Computed values

tetragonal Sc5Co2PdIn2 [No. 127] by r2SCAN → convex hull distance ΔE_hull 114 meV/atom, cohesive energy of the solid 4.29 eV atom⁻¹, DOS(E_F) 0.56 per eV per atom, band value of the electronic specific heat coefficient 13.3 mJ/(mol K²), ρ 5.88 g/cm3